Computed values

r2SCAN meta-GGA run on HfZrGa2 (space group P21/c) finished: relative energy vs. I-4m2 ordering = 0.093 meV atom⁻¹